{"formula": "CuFeAlO4", "sg": "P4122", "case": "at 300 K", "xc": "r²SCAN+U", "lattice thermal conductivity (a) [W/(m K)]": 3.8, "lattice thermal conductivity (b) [W/(m K)]": 3.8, "lattice thermal conductivity (c) [W/(m K)]": 4.1}
{"formula": "monolayer Sb2Te3 on Nb(110)", "xc": "r²SCAN+rVV10 with HSE06 band edges", "remark": "the sheet didn't stay whole; this method failed a lab check: a barrier's change between two contacts, against spectra", "electron barrier [eV]": 0.028, "hole barrier [eV]": 0.706}